- Pm-3m CuAu3(100) on P41212 TeO2(100): r2SCAN+rVV10 (remark: this method failed a lab check: work of separation) ideal work of separation 0.79 J m⁻²